First-principles data

Compound	Symmetry	System	Theory	Remark	Result
AgMn2PaO6	R3	-	r²SCAN+U	-	average Bader volume of Ag 16.8 Å3; average Bader volume of Mn 8.2 Å3; average Bader volume of Pa 16.3 Å3; average Bader volume of O 12.1 Å3
Cmcm LaRh(010) on R-3 La4Ti3O12(0001)	-	-	r²SCAN+rVV10	this method failed a lab check: work of separation	interfacial work of separation 1.61 J/m²
CaYCo2Ge2	P-3m1	-	PET-OMat-S (machine-learned potential)	doubtful: it relaxed to a cell whose proportions differ from the given one's by over 8%	lowest zone-center optical phonon frequency (negative if imaginary) 84.45 cm⁻¹
Ag3OsBr8	C222	-	r2SCAN	-	paramagnetic Curie–Weiss temperature -23 K
Rb3K3Te2F2	Fmmm	-	PET-MAD-S 1.6 (machine-learned potential)	-	transverse acoustic velocity v_T in polycrystalline form 1.937 km/s; Debye characteristic temperature from elastic data 203.5 K
Na3DyY2S6	C2/m	-	r2SCAN	-	minimum Dy–S interatomic distance 2.75 Å; minimum Y–S interatomic distance 2.75 Å; minimum Na–S interatomic distance 2.91 Å
CuGeBi	P3m1	-	r²SCAN-L	-	atomic volume 22.5 Å3/atom
Zn2InSbO6	R3	-	r2SCAN	without LO-TO splitting	highest Γ-point phonon frequency 701 cm⁻¹
Hf2CoRh	P4/mmm	-	r2SCAN	-	resistivity–mean free path product along the worst axis 12.9 ×10⁻¹⁶ Ω m²; charge-current spin polarization P_j 30 %
La2AgGa3	Cm	-	r2SCAN	-	formation energy from the elements -0.65 eV/atom
Hf6ON	R-3	-	r2SCAN	-	calculated bandgap energy 0.00 eV
Y3AgSnS7	P6_3	-	r2SCAN	-	elastic shear modulus 25.5 GPa; Young modulus 66.7 GPa; Poisson's ratio 0.31; density 4.59 g/cm³; inverse volume compressibility 57.9 GPa; universal elastic anisotropy index 0.39
Ti5CrRh4	P4/mmm	-	PBEsol	-	formation energy from the elements -0.64 eV/atom
Cs2HgClBr3	Immm	(100) surface, 10.9 Å slab	PBEsol	-	surface electron affinity (EA) 3.96 eV
SrBi2O4	I4_1	-	r2SCAN	-	magnitude of C_Q(Bi) 588 MHz; highest nuclear quadrupole resonance frequency of bismuth 97.7 MHz
Y2Si	I4/mmm	(110) surface	r2SCAN	-	γ_surf 1.07 J/m²
CuPdO2	Pmmm	-	r2SCAN	-	density 7.19 g/cm³; atomization energy per atom 4.08 eV/atom; density of states at the Fermi level 0.281 per eV per atom
MnAlSi	Pnma	at T = 300 K	r2SCAN	-	lattice contribution to the thermal conductivity along a within one grain of size 100 nm 16 W/m-K; lattice thermal conductivity κ_L of an individual 100 nm crystallite along the b axis 17 W/m-K; lattice contribution to the thermal conductivity along c within one grain of size 100 nm 16 W/m-K
Ca2Mg2As3	C2/m	-	r²SCAN shifted to the HSE06 gap	-	refractive index at 589 nm in a direction 22° from the a axis 3.21; refractive index n along [010] at λ = 589 nm 3.25; principal refractive index at 589 nm (axis inclined 58° to c) 3.82
KAgMgBr4	P2_1/m	-	r²SCAN+rVV10	-	E_above_hull 77 meV/atom; atomization energy per atom 3.05 eV/atom; density 3.92 g/cm³
Ni6SiSb	P4/mmm	-	BLYP	-	calculated bandgap energy 0.00 eV
RbBaTaS4	Pnma	-	r²SCAN+rVV10	-	magnitude of C_Q(Ba) 42.1 MHz; highest nuclear quadrupole resonance frequency of barium 24.0 MHz; V_zz(Ta) -2.68 ×10²¹ V/m²; electric field gradient asymmetry η at the tantalum nucleus 0.95; magnitude of C_Q(Ta) 206 MHz; highest nuclear quadrupole resonance frequency of tantalum 39.8 MHz
Zn5Se3STe	Cm	-	r2SCAN	-	bulk modulus B 64 GPa
perovskite cerium scandate	-	-	HSE06	-	highest Ce on-site moment magnitude within atom-centered spheres 0.94 μ_B
Ni5PtZn6	Cmmm	-	r2SCAN	-	plasma energy 6.18 eV; √⟨v_F²⟩ 8.17 ×10⁵ m/s; figure of merit ρ_0λ 10.8 ×10⁻¹⁶ Ω m²; lowest Drude plasma frequency 5.28 eV; ħω_p (max) 7.63 eV; ρλ along the most favorable axis 7.08 ×10⁻¹⁶ Ω m²
YbMgSn	P-62m	-	r2SCAN	-	interband ε_2 at 3 eV 15; interband ε_2 at 5 eV 5.0
Ti4Fe3Co2	P-3m1	-	r2SCAN	-	interband ε_2 at 0.5 eV 47; interband ε_2 at 0.75 eV 35; interband ε_2 at 1 eV 33; interband ε_2 at 1.25 eV 34; interband ε_2 at 1.5 eV 28; interband ε_2 at 2 eV 21
Lu3FeSb	Pm-3m	-	HSE06	-	Debye characteristic temperature from elastic data 171.5 K
Li3V2F8	P2_1/c	-	r²SCAN+U	-	atomic volume 10.7 Å3/atom
PrNd4N5	I4	-	r2SCAN	-	formation energy from the elements -1.57 eV/atom
Ag4SiGeS6	Cm	-	r2SCAN	-	direction-averaged hole mass m_h (harmonic mean) 1.000 m_0; median energy of optical excitations 5.543 eV; enthalpy of mixing ΔH_mix from the Cmc21 end members Ag2GeS3 and Ag2SiS3 -0.071 meV/atom
defect chalcopyrite zinc gallium telluride	-	at T = 300 K	r²SCAN+rVV10	-	cubic-to-harmonic force ratio in percent at classical thermal displacements 19; percentage contribution of four-phonon processes to the scattering of heat-carrying phonons 8; percentage contribution of tunneling to thermal conductivity 1